Computed values

crystal & symmetry & method & phonon cutoff frequency [cm^-1] & ω$_{LO}$,max at Γ [cm^-1] & first moment of the normalized phonon density of states [cm^-1] & Debye temperature from the mean phonon frequency [K] & largest gap in the vibrational density of states (VDOS) [cm^-1] & zero-point energy (ZPE) [meV atom⁻¹] \\
\hline
Ag2Sc2HfS6 & P-31m & DFT-r2SCAN & 368 & 365 & 190 & 365 & 13 & 35.4 \\